## monoclinic HfTaN (No. 12)
r2SCAN results
elastic constant (C11): 460 GPa
elastic constant (C12): 97.8 GPa
elastic constant (C13): 171 GPa
elastic constant (C22): 439 GPa
elastic constant (C23): 187 GPa
elastic constant (C33): 383 GPa

## orthorhombic Ag5BiSe4 (No. 71)
r²SCAN + SOC results
remark: The undoped crystal's own electrons and holes change the coefficient by 10 μV/K or more up to 10¹⁹ per cm³ at 300 K, up to 10²⁰ at 600 K and up to 10²⁰ at 900 K, and the second set's often at heavier doping and lower temperature too. Those values, of which some even have their sign reversed, hang on the gap, and on giving electrons and holes the same relaxation time. r2SCAN usually makes a gap too narrow. HSE06 gives these bands a gap of 0.43 eV
undoped Seebeck coefficient with scattering by density of states (300 K): -131 μV/K
undoped Seebeck coefficient with scattering by density of states (600 K): -93 μV/K
undoped Seebeck coefficient with scattering by density of states (900 K): -64 μV/K

## MoPt2-type VPt2
r2SCAN results
mean energy of a set of vacancies: 1.89 eV

## alpha-zinc thioaluminate, hydrogen interstitial
r²SCAN with HSE06 band edges results
transition level above valence band (+1/-1): 2.31 eV
transition level below conduction band (+1/-1): 1.12 eV